First-principles data

When a SnS$_2$/Bi$_2$Te$_3$ van der Waals heterostructure is calculated with HSE06 with r²SCAN's spin-orbit shift, the computed bandgap of SnS$_2$ is 2.46 eV.